{"formula": "monoclinic ordered BeTe0.6Se0.4", "sg": "C2", "case": "gap: HSE06, wavelength: 292, thickness: 500", "xc": "an independent-particle absorption spectrum (r2SCAN, shifted to HSE06's gap)", "theoretical blueshift of the optical absorption onset from the electronic band gap [eV]": 1.20, "real refractive index (292 nm)": 3.37, "birefringence Δn at 292 nm": 0.023}
{"formula": "monoclinic Al4Au3LiMg4O12", "sg": "C2/m", "xc": "an independent-particle absorption spectrum (r2SCAN, shifted to HSE06's gap)", "theoretical blueshift of the optical absorption onset from the electronic band gap [eV]": 0.85, "birefringence Δn at 589 nm": 0.484, "real refractive index (589 nm)": 2.39}
{"formula": "cubic perovskite BaO3Zr", "case": "gap: HSE06, wavelength: 589, thickness: 500", "xc": "an independent-particle absorption spectrum (r2SCAN, shifted to HSE06's gap)", "theoretical blueshift of the optical absorption onset from the electronic band gap [eV]": 0.31, "real refractive index (589 nm)": 2.07, "birefringence Δn at 589 nm": 0.000}